HSE06 predicts that IrN₂ [P2₁/c] (-2.25% biaxial strain in the (100) plane, other dimensions held) (remark: doubtful: two programs disagree under PBEsol) has an energy relative to the unstrained cell of 33.14 meV/atom.

PET-OMAD-S (machine-learned potential) predicts that Pb4Sn2S3Se3 [Cm] (-1% biaxial strain in the (100) plane) has an energy relative to the unstrained cell of 0.892 meV/atom and a mean in-plane stress, positive in tension of -0.532 GPa.

GGA-PBEsol gives CuPbAsO4 [P-1] (+1.5% biaxial strain in the (001) plane) an energy relative to the unstrained cell of 1.807 meV/atom and a mean in-plane stress, positive in tension of 1.235 GPa.

PET-OMat-S (machine-learned potential) gives Li6YLuAs4 [C2/m] (+3% biaxial strain in the (100) plane) an energy relative to the unstrained cell of 12.75 meV/atom and a mean in-plane stress, positive in tension of 3.685 GPa.

SevenNet-l3i5 (machine-learned potential) predicts that L12 TiPd₃ (+1.5% biaxial strain in the (111) plane, other dimensions held) has an energy relative to the unstrained cell of 7.746 meV/atom and a mean in-plane stress, positive in tension of 5.229 GPa.

r²SCAN predicts that AlIn3P4 [P-43m] (-2% uniaxial strain along [111]) has an energy relative to the unstrained cell of 3.733 meV/atom and a uniaxial stress, positive in tension of -2.443 GPa.

MACE-MPA-0 (machine-learned potential) gives SnGe₅ [P2₁/m] (+1.5% biaxial strain in the (001) plane, other dimensions held) an energy relative to the unstrained cell of 4.950 meV/atom and a mean in-plane stress, positive in tension of 2.005 GPa.

r²SCAN gives RuIn₃ [P4₂/mnm] (+2.4% uniaxial strain along [110], other dimensions held) an energy relative to the unstrained cell of 6.776 meV/atom and a uniaxial stress, positive in tension of 3.904 GPa.

PET-MAD-S 1.6 (machine-learned potential) gives ScZrP₂ [R-3m] (-1.2% uniaxial strain along [0001]) an energy relative to the unstrained cell of 1.096 meV/atom and a uniaxial stress, positive in tension of -1.490 GPa.

rev-vdW-DF2 predicts that PdTeI₂ [P2₁/m] (+0.75% shear strain between [100] and [010]) has an energy relative to the unstrained cell of 0.091 meV/atom and a shear stress of 0.128 GPa.

PET-MAD-S 1.6 (machine-learned potential) predicts that MgCu2O3 [Pmmn] (+2.25% shear strain between [001] and [010]) has an energy relative to the unstrained cell of 0.616 meV/atom and a shear stress of 0.878 GPa.

SOGGA gives CdAlGaSe₃Te [P1] (-1.5% biaxial strain in the (100) plane) an energy relative to the unstrained cell of 2.889 meV/atom and a mean in-plane stress, positive in tension of -1.096 GPa.

rVV10 gives Sn₂TiS₂Se₄ [P-3m1] (+1.5% biaxial strain in the (0001) plane) an energy relative to the unstrained cell of 3.997 meV/atom and a mean in-plane stress, positive in tension of 1.688 GPa.

SevenNet-l3i5 (machine-learned potential) gives RbYIn₂Br₆ [R3] (+0.8% biaxial strain in the (10-10) plane) an energy relative to the unstrained cell of 0.044 meV/atom and a mean in-plane stress, positive in tension of 0.019 GPa.

GGA-PBEsol gives RbLiGeF6 [P312] (+3.6% shear strain between [0001] and [1-100]) an energy relative to the unstrained cell of 0.886 meV/atom and a shear stress of 0.506 GPa.

optB86b-vdW gives ordered SrS₀.₅Se₀.₅ [P4/mmm] (-0.75% biaxial strain in the (110) plane) an energy relative to the unstrained cell of 1.432 meV/atom and a mean in-plane stress, positive in tension of -0.998 GPa.

GGA-PBEsol predicts that α-SnS (-2.25% biaxial strain in the (001) plane, other dimensions held) (remark: doubtful: it relaxed to a cell whose proportions differ from the given one's by over 8%) has an energy relative to the unstrained cell of 8.993 meV/atom and a mean in-plane stress, positive in tension of -2.710 GPa.

BEEF-vdW predicts that CsKPdCl₄ [Pmmm] (-3% biaxial strain in the (001) plane) has an energy relative to the unstrained cell of 6.203 meV/atom and a mean in-plane stress, positive in tension of -0.870 GPa.

PET-OMat-S (machine-learned potential) gives Co₂AlSi₂ [P-3m1] (+0.75% biaxial strain in the (10-10) plane) an energy relative to the unstrained cell of 1.488 meV/atom and a mean in-plane stress, positive in tension of 2.603 GPa.

r²SCAN gives alpha-AgGaO₂ (+1% uniaxial strain along [11-20]) an energy relative to the unstrained cell of 0.788 meV/atom and a uniaxial stress, positive in tension of 2.090 GPa.

optB88-vdW gives hexagonal La₂O₃ [P-3m1] (+3% uniaxial strain along [11-20]) an energy relative to the unstrained cell of 4.229 meV/atom and a uniaxial stress, positive in tension of 2.800 GPa.

GGA-PBEsol predicts that SrRhNiBiSb [P4/nmm] (+6.75% shear strain between [100] and [001]) (remark: doubtful) has an energy relative to the unstrained cell of 9.323 meV/atom.

GGA-PBEsol predicts that ordered In₀.₈Al₀.₂P₀.₂As₀.₈ [Cm] (-1% biaxial strain in the (001) plane) has an energy relative to the unstrained cell of 1.686 meV/atom and a mean in-plane stress, positive in tension of -1.015 GPa.

MACE-MPA-0 (machine-learned potential) predicts that Tl₂BaSn₂Te₄ [C2/m] (+3% uniaxial strain along [010]) has an energy relative to the unstrained cell of 2.545 meV/atom and a uniaxial stress, positive in tension of 0.683 GPa.